Simulation summary

Q: What does rev-vdW-DF2 give for ThSi (space group Pnma)?
A: The cell volume is 192.7 Å³ and the number of atoms in the cell is 8.

Q: What does vdW-DF3-opt2 give for NaCl-type cerium monosulfide?
A: The cell volume is 180.4 Å³ and the number of formula units Z is 4.

Task: estimate the LDA result for SrCuSeF (space group P4/nmm).
Answer: cell volume (8 atoms) 134.6 Å³

Task: estimate the PBE result for NbTiC₂ (space group R3̄m).
Answer: cell volume (hexagonal axes) 128.8 Å³, number of atoms in the cell 12 and volume per atom 10.73 Å³

Q: What does vdW-DF-C09 give for LaMg₄Ge₃ (space group P4/mmm)?
A: The cell volume is 176.1 Å³ and the number of atoms in the cell is 8.

Task: estimate the PET-OMAD-S (machine-learned potential) result for TaNbCSi (space group R3m).
Answer: cell volume (hexagonal axes) 165.9 Å³, number of atoms in the cell 12 and volume per atom 13.83 Å³

Task: estimate the r²SCAN+rVV10 result for Mn₂Te₂Se (space group C2/m).
Answer: cell volume (Z = 4) 478.0 Å³

Task: estimate the vdW-DF3-opt2 result for SbOI (space group P4/nmm).
Answer: cell volume (6 atoms) 139.0 Å³

Task: estimate the rSCAN result for Li₂PdO₂ (space group Immm).
Answer: cell volume 102.3 Å³ and number of formula units Z 2

Q: What does PET-MAD-S 1.6 (machine-learned potential) give for Ge₂Sn₂STe₃ (space group Pmmm)?
A: The cell volume (8 atoms) is 222.0 Å³.

Task: estimate the EAM (force field) result for Ta3Mo (space group Fm-3m).
Answer: cell volume 276.5 Å³ and number of formula units Z 4

Q: What does r²SCAN+rVV10 give for AmAt3 (space group R-3)?
A: The cell volume (hexagonal axes) is 1114 Å³ and the number of atoms in the cell is 24.

Q: What does PBEsol give for GeSc₂S₄ (space group C2/m)?
A: The cell volume is 292.7 Å³ and the number of atoms in the cell is 14.

Task: estimate the LDA result for Pb2SiC2 (space group R3m).
Answer: cell volume (hexagonal axes) 530.6 Å³, number of atoms in the cell 30 and volume per atom 17.69 Å³

Task: estimate the mBEEF result for Hf₆ZnBi₂ (space group P6̄2m).
Answer: cell volume (Z = 1) 190.9 Å³ and volume per atom 21.22 Å³

Task: estimate the HSE06 result for NiSn₂ (space group Fm3̄m).
Answer: cell volume 240.7 Å³ and number of formula units Z 4

Q: What does rVV10 give for In₆TeS₂Se₃ (space group Cm)?
A: The cell volume is 737.1 Å³ and the number of atoms in the cell is 24.

Q: What does r²SCAN+U give for MnGaV₂O₈ (space group P1̄)?
A: The cell volume is 277.4 Å³ and the number of formula units Z is 2.

Q: What does PBEsol give for orthorhombic MgGeN2 (space group Pna21)?
A: The cell volume is 188.3 Å³, the number of atoms in the cell is 16 and the volume per atom is 11.77 Å³.

Q: What does PBEsol give for B1 hafnium mononitride?
A: The cell volume is 90.54 Å³ and the number of atoms in the cell is 8.

Task: estimate the WC result for antifluorite dimagnesium germanide.
Answer: cell volume (Z = 4) 262.7 Å³ and volume per atom 21.89 Å³

Task: estimate the HSE12s result for V₂CrMn₃ (space group R3̄m).
Answer: cell volume (hexagonal axes, 18 atoms) 205.1 Å³ and volume per atom 11.40 Å³

Task: estimate the r²SCAN+rVV10 result for NiCoS2 (space group P-4m2).
Answer: cell volume 64.80 Å³ and number of atoms in the cell 4

Q: What does PET-OMat-S (machine-learned potential) give for BaCuGe₂ (space group R3̄m)?
A: The cell volume (hexagonal axes) is 282.6 Å³ and the number of atoms in the cell is 12.